First-principles data

1. cesium strontium manganese sulfide CsSrMnS₄ [P2₁/m]: DFT-HSE06 theoretical band gap 1.2 eV
2. sodium tin chloride Na₃SnCl₆ [R3]: DFT-HSE06 theoretical band gap 1.0 eV
3. Bi₄Te₅Se [C2/m]: DFT-HSE06 (remark: without spin-orbit coupling) theoretical band gap 0.1 eV
4. lithium yttrium plutonium selenide Li₄Y₃PuSe₈ [R3̄m]: DFT-HSE06 theoretical band gap 2.1 eV
5. Cu7Ag3 [P4/mmm]: DFT-r2SCAN theoretical band gap 0.0 eV
6. strontium technetium oxide SrTcO₃ [C2/m], (001) facet, 8.2 Å thick film: DFT-PBEsol (remark: doubtful: the gap is so narrow that the bands may be crossed or inverted) theoretical band gap 0.1 eV